Computed values

Formula & Space group & System & Method & Result \\
\hline
monoclinic MgSb$_2$Se$_4$ & #12 & T = 300 K & r2SCAN+rVV10 & median speed of the phonons responsible for heat conduction along the hardest heat-flow direction 0.93 km s⁻¹; median phonon scattering time for heat-carrying modes in the direction of poorest heat conduction 15 ps \\
Cs2RbMn2F7 & I4/mmm & at 300 K & r2SCAN+U & median phonon group velocity (heat-carrying modes, κ$_{max}$ direction) 1.6 km s⁻¹; median heat-carrier lifetime in the most thermally conductive direction 4.9 ps \\
orthorhombic VOCl & #59 & T = 300 K & r2SCAN+U+rVV10 & median speed of the phonons responsible for heat conduction along the hardest heat-flow direction 1.5 km s⁻¹; median phonon scattering time for heat-carrying modes in the direction of poorest heat conduction 51 ps \\
orthorhombic BaVN$_2$ & #64 & T = 300 K & DFT-r2SCAN & median speed of the phonons responsible for heat conduction along the hardest heat-flow direction 1.9 km s⁻¹; median phonon scattering time for heat-carrying modes in the direction of poorest heat conduction 9.9 ps \\
NdBr3 & Cmcm & at 600 K & r2SCAN+rVV10 & median speed of the phonons responsible for heat conduction along the hardest heat-flow direction 1.1 km s⁻¹; median phonon scattering time for heat-carrying modes in the direction of poorest heat conduction 13 ps \\
monoclinic RbAu(SeO$_4$)$_2$ & #12 & T = 300 K & DFT-r2SCAN & median phonon group velocity (heat-carrying modes, κ$_{max}$ direction) 2.0 km s⁻¹ \\
monoclinic SnGe$_2$As$_3$ & #12 & T = 300 K & r2SCAN+rVV10 & median phonon group velocity (heat-carrying modes, κ$_{max}$ direction) 1.7 km s⁻¹; median heat-carrier lifetime in the most thermally conductive direction 36 ps \\
monoclinic CuInW$_2$O$_8$ & #15 & T = 600 K & DFT-r2SCAN & median speed of the phonons responsible for heat conduction along the hardest heat-flow direction 1.8 km s⁻¹; median phonon scattering time for heat-carrying modes in the direction of poorest heat conduction 4.7 ps \\
KLaO2 & R-3m & at 300 K & DFT-r2SCAN & median speed of the phonons responsible for heat conduction along the hardest heat-flow direction 2.0 km s⁻¹; median phonon scattering time for heat-carrying modes in the direction of poorest heat conduction 14 ps \\
orthorhombic SrGa$_2$S$_4$ & #66 & T = 300 K & DFT-r2SCAN & median speed of the phonons responsible for heat conduction along the hardest heat-flow direction 1.8 km s⁻¹; median phonon scattering time for heat-carrying modes in the direction of poorest heat conduction 16 ps \\
monoclinic Rb$_3$VO(CO$_3$)(O$_2$)$_2$ & #8 & T = 300 K & DFT-r2SCAN & v$_{median}$ of heat-carrying phonons 1.9 km s⁻¹ \\
LaYZn₂As₂O₂ & P4mm & calculated at 300 K & DFT-r2SCAN & median speed of the phonons responsible for heat conduction along the hardest heat-flow direction 2.0 km s⁻¹; median phonon scattering time for heat-carrying modes in the direction of poorest heat conduction 31 ps \\
BaNi2V2O8 & R-3 & at 600 K & r2SCAN+U & median phonon group velocity (heat-carrying modes, κ$_{max}$ direction) 2.1 km s⁻¹; median heat-carrier lifetime in the most thermally conductive direction 2.7 ps \\
orthorhombic Li$_2$PdO$_2$ & #71 & T = 300 K & DFT-r2SCAN & median speed of the phonons responsible for heat conduction along the hardest heat-flow direction 2.2 km s⁻¹; median phonon scattering time for heat-carrying modes in the direction of poorest heat conduction 17 ps \\
C16H6O10Ti2 & I4122 & at 300 K & r2SCAN+rVV10 & median phonon group velocity (heat-carrying modes, κ$_{max}$ direction) 2.6 km s⁻¹ \\
orthorhombic MgZrN$_2$ & #62 & T = 600 K & DFT-r2SCAN & median speed of the phonons responsible for heat conduction along the hardest heat-flow direction 3.0 km s⁻¹; median phonon scattering time for heat-carrying modes in the direction of poorest heat conduction 16 ps \\
tetragonal YCoC & #131 & T = 600 K & DFT-r2SCAN & median speed of the phonons responsible for heat conduction along the hardest heat-flow direction 1.7 km s⁻¹; median phonon scattering time for heat-carrying modes in the direction of poorest heat conduction 12 ps \\
post-perovskite MgGeO$_3$ & #63 & T = 300 K & DFT-r2SCAN & median phonon group velocity (heat-carrying modes, κ$_{max}$ direction) 4.3 km s⁻¹; median heat-carrier lifetime in the most thermally conductive direction 0.92 ps \\